## AgScP2O7 (C2), T = 300 K
r²SCAN results
lattice thermal conductivity κL for 100 nm grains: 2.3 W m-1 K-1
lattice thermal diffusivity αL: 1.2 mm²/s
isochoric heat capacity per unit volume: 2.29 MJ/(m³ K)